With r²SCAN, we obtain for ZnBi$_{3}$Ba$_{4}$O$_{12}$ (Im-3m) an ε$_{2}$^inter(3 eV) of 2.5 and an ε$_{2}$^inter(5 eV) of 1.9.

Calculations on K3LuBrCl5 (P1) with r²SCAN yield a min. optical phonon freq. at Γ (imag. as negative) of 35.21 cm^-1, an average high-frequency dielectric constant of 2.441 and an orientationally averaged refractive index in the long-wavelength limit of 1.562.

With r²SCAN, we obtain for osmium sesquisilicide (Os$_{2}$Si$_{3}$) (Pbcn) a compression modulus of 242 GPa.

With r2SCAN+rVV10 shifted to the HSE06 gap, we obtain for PuTl$_{5}$Se$_{4}$ (C2/m) a refractive index at 589 nm for light polarized at 5° to a of 3.61, a refractive index at 589 nm nearly normal to the ab plane of 3.81 and a real part of the refractive index at 589 nm with the electric field 5° off the b axis of 4.00.

With HSE12s, we obtain for Cr$_{2}$YGeSi (I4mm) (remark: not the ground state; doubtful) a min. optical phonon freq. at Γ (imag. as negative) of 139.7 cm^-1.

Calculations on CoSc$_{6}$Te$_{2}$ (P-62m) with r²SCAN yield an electric field gradient V$_{zz}$ at Co of 2.62 ×10²¹ V/m², an electric field gradient asymmetry η at the cobalt nucleus of 0.00, a size of the Co NMR quadrupolar coupling C$_{Q}$ of 26.6 MHz, a highest NQR transition frequency for Co of 5.69 MHz, an electric field gradient V$_{zz}$ at Te of -9.43 ×10²¹ V/m² and an electric field gradient asymmetry η at the tellurium nucleus of 0.00.

Calculations on a (10-10)-oriented CuAgF$_{6}$ surface (R-3) (6.1 Å thick film) with HSE yield a maximum site-projected spin moment of 1.193 μ_B.

Calculations on LiH (R3m) (-3% biaxial strain in the (0001) plane) with r²SCAN yield an energy difference ΔE with respect to the unstrained lattice of 5.403 meV/atom and a half-trace of the in-plane stress tensor (compression negative) of -3.758 GPa.

Calculations on Be$_{2}$RbAsH$_{2}$ (Cmcm) with r²SCAN yield a CBM effective mass of 0.59 m_0.

With r2SCAN+rVV10, we obtain for C$_{6}$H$_{7}$NO$_{6}$S$_{2}$ (P-1) an enthalpy of formation of -0.42 eV atom⁻¹.

Calculations on AuCd-type PtMo (sheared by +2.4% between the [010] and [001] axes) with LDA yield a DOS near E$_{F}$ (about ±0.2 eV) of 0.729 states/eV per atom, an average band velocity magnitude at E$_{F}$ of 3.806 10⁵ m/s, an energy difference ΔE with respect to the unstrained lattice of 3.831 meV/atom and a shear stress component of 3.483 GPa.

Calculations on Ta$_{3}$La$_{2}$O$_{8}$S$_{2}$ (Pnnm) with r²SCAN (remark: without LO-TO splitting) yield an ω$_{max}$(Γ) of 932 cm^-1.

Calculations on HfMgN$_{2}$ (P3m1) with r²SCAN yield a compression modulus of 183 GPa.

With r2SCAN shifted to the HSE06 gap, we obtain for Li2AgRhBr6 (R3) a calculated onset energy in excess of the band gap E$_{g}$ of 0.08 eV, a photon energy hν at the 10 per micron onset of direct absorption of 2.78 eV, a 589 nm absorption coefficient due to k-conserving transitions of 0.00 per μm and an ideal solar cell efficiency η (thickness L = 0.5 μm, direct absorption) of 11.0 %.

With r²SCAN, we obtain for Cs2Hg5 (C2/m) a reflectivity at 450 nm of 34 %, a reflectivity at 550 nm of 34 %, a reflectivity at 633 nm of 30 % and a reflectivity at 650 nm of 30 %.

Calculations on cubic boron arsenide (F-43m) with RPBE yield a length of lattice vector a of 4.841 Å. When it is measured, a = 4.777 Å (cubic, 298 K).

Calculations on Cr$_{2}$ScCaO$_{8}$ (I-4m2) with r2SCAN+U yield an average interband ε₂ between 800 and 2500 nm of 0.76.

With r2SCAN+rVV10, we obtain for Zr6RuCl15 (Im-3m) an unscreened plasma frequency of 1.11 eV, an rms Fermi velocity ⟨v_F²⟩^(1/2) of 1.64 ×10⁵ m/s, a λ × ρ$_{0}$ of 68.5 ×10⁻¹⁶ Ω m² and a degree of spin polarization of the current of -96 %.

With r²SCAN, we obtain for CoHf$_{2}$Sc (Pnma) a (ρλ)_max (worst transport axis) of 33.4 ×10⁻¹⁶ Ω m².

With r²SCAN, we obtain for sodium trihydroxozincate (NaZn(OH)$_{3}$) (P4$_{2}$bc) a CBM effective mass of 0.45 m_0.

Calculations on holes in BaTeSe (Imm2) with HSE06 + SOC yield a thermoelectric power at 900 K and a carrier density of 1e+18 cm⁻³ of -13 uV/K, a thermoelectric power at 900 K and a carrier density of 1e+19 cm⁻³ of -13 uV/K, a thermoelectric power at 900 K and a carrier density of 1e+20 cm⁻³ of -15 uV/K and a thermoelectric power at 900 K and a carrier density of 1e+21 cm⁻³ of -35 uV/K.

With HSE06 + SOC, we obtain for hole carriers in RhSbS$_{4}$ (C2/m) a thermoelectric power at 300 K and a carrier density of 1e+18 cm⁻³ of 578 uV/K, a thermoelectric power at 300 K and a carrier density of 1e+19 cm⁻³ of 380 uV/K, a thermoelectric power at 300 K and a carrier density of 1e+20 cm⁻³ of 186 uV/K and a thermoelectric power at 300 K and a carrier density of 1e+21 cm⁻³ of 55 uV/K.

Calculations on the $\mathrm{Al_{i}}$ defect in chalcopyrite copper aluminium diselenide with r2SCAN with HSE06 band edges yield a trap level E$_{t}$ − E$_{v}$ (+/-) of 1.91 eV and a trap depth E$_{c}$ − E$_{t}$ (+/-) of 0.37 eV.

Calculations on ordered Zn$_{0.5}$Cd$_{0.5}$Se$_{0.25}$S$_{0.75}$ (P1) with OFR2 yield an enthalpy of formation of -0.70 eV atom⁻¹.